At the r2SCAN+rVV10 level, Zr2TiCo6Sn3 [Immm] (remark: doubtful: it includes the strain energy of another functional's geometry) shows an energy of mixing from ZrCo2Sn and TiCo2Sn in the Fm-3m structure of 8.280 meV/atom.